{"formula": "GaPdO₂", "sg": "P6₃/mmc", "xc": "DFT (r2SCAN)", "hull distance [meV atom⁻¹]": 22, "cohesive energy per atom [eV per atom]": 4.58, "total DOS at the Fermi energy [per eV per atom]": 0.11, "bare Sommerfeld coefficient [mJ/(mol K²)]": 1.08, "density ρ [g/cc]": 7.66}
{"formula": "Pd₆Ce₃Sb₅", "sg": "Pmmn", "xc": "DFT (r2SCAN)", "hull distance [meV atom⁻¹]": 0.0, "cohesive energy per atom [eV per atom]": 4.46, "total DOS at the Fermi energy [per eV per atom]": 0.56, "bare Sommerfeld coefficient [mJ/(mol K²)]": 18.3, "density ρ [g/cc]": 9.00, "spin-orbit-corrected formation energy per atom [eV per atom]": -0.939}
{"formula": "Zn₂SrSb₂", "sg": "P3̄m1", "xc": "r2SCAN+rVV10", "C_v(50 K) [J/(mol K)]": 58.0, "C_v(100 K) [J/(mol K)]": 98.5, "C_v(200 K) [J/(mol K)]": 117.0, "C_v(298 K) [J/(mol K)]": 121.0, "C_v(600 K) [J/(mol K)]": 124.0, "C_v(1000 K) [J/(mol K)]": 124.5}
{"formula": "alpha-BeO", "experiment": "linear thermal expansion coefficient 8.9 10⁻⁶/K (ceramic, 293 to 1273 K), Grüneisen parameter 1.27 (bromellite, 298 K), heat capacity 26.2 J/(mol K) (ceramic, 99.9% BeO), standard entropy 14 J/(mol K) (hexagonal)", "xc": "DFT-PBEsol", "mean coefficient of linear thermal expansion at room temperature [×10⁻⁶ K⁻¹]": 4.342, "Grüneisen parameter at room temperature": 0.912, "constant-pressure heat capacity (Cp) at room temperature [J/(mol K)]": 25.86, "entropy (298.15 K) [J/(mol K)]": 14.212}
{"formula": "PbPt₂Dy₂", "sg": "P4/mbm", "xc": "r2SCAN, harmonic", "r2SCAN first phonon gap ω_top/ω_bottom (no gap = 1)": 1, "r2SCAN-calculated energy of zero-point motion [meV atom⁻¹]": 15.7, "vibrational contribution to the entropy at 298 K using the r²SCAN functional [J/(mol K)]": 246.5}
{"formula": "HfCuSn2", "sg": "P4/nmm", "xc": "DFT (r2SCAN)", "hull distance [meV atom⁻¹]": 22, "cohesive energy per atom [eV per atom]": 4.39, "total DOS at the Fermi energy [per eV per atom]": 0.47, "bare Sommerfeld coefficient [mJ/(mol K²)]": 4.40, "density ρ [g/cc]": 10.09, "spin-orbit-corrected formation energy per atom [eV per atom]": -0.195}
{"formula": "BiZrHfP", "sg": "P6̄m2", "xc": "DFT (r2SCAN)", "hull distance [meV atom⁻¹]": 0.0, "cohesive energy per atom [eV per atom]": 5.45, "total DOS at the Fermi energy [per eV per atom]": 0.25, "bare Sommerfeld coefficient [mJ/(mol K²)]": 2.32, "density ρ [g/cc]": 9.78, "spin-orbit-corrected formation energy per atom [eV per atom]": -1.010}
{"formula": "Pd₅V", "sg": "Cmmm", "xc": "PBEsol+DMFT", "Sommerfeld coefficient γ [mJ/(mol K²)]": 32.058}
{"formula": "Gd(NO3)(OH)2", "sg": "P21", "xc": "r2SCAN+rVV10", "vibrational entropy at 50 K [J/(mol K)]": 11.7, "vibrational entropy at 100 K [J/(mol K)]": 39.6, "vibrational entropy at 200 K [J/(mol K)]": 96.3, "vibrational entropy at 298 K [J/(mol K)]": 144.0, "vibrational entropy at 600 K [J/(mol K)]": 254.7, "vibrational entropy at 1000 K [J/(mol K)]": 351.0}
{"formula": "AuPdMo", "sg": "I4mm", "xc": "DFT (r2SCAN)", "hull distance [meV atom⁻¹]": 113, "cohesive energy per atom [eV per atom]": 4.35, "total DOS at the Fermi energy [per eV per atom]": 0.66, "bare Sommerfeld coefficient [mJ/(mol K²)]": 4.68, "density ρ [g/cc]": 14.02, "spin-orbit-corrected formation energy per atom [eV per atom]": 0.024}
{"formula": "AgMg₂Sc", "sg": "Cmcm", "xc": "DFT (r2SCAN)", "hull distance [meV atom⁻¹]": 12, "cohesive energy per atom [eV per atom]": 2.72, "total DOS at the Fermi energy [per eV per atom]": 0.67, "bare Sommerfeld coefficient [mJ/(mol K²)]": 6.32, "density ρ [g/cc]": 3.94}
{"formula": "HT-PtTiGe", "sg": "Pnma", "xc": "DFT (r2SCAN)", "frequency of the lowest Γ-point optical mode (negative values denote imaginary frequencies) [cm^-1]": 54.44, "mean coefficient of linear thermal expansion at room temperature [×10⁻⁶ K⁻¹]": 9.595, "Grüneisen parameter at room temperature": 2.133, "constant-pressure heat capacity (Cp) at room temperature [J/(mol K)]": 71.97, "entropy (298.15 K) [J/(mol K)]": 98.49}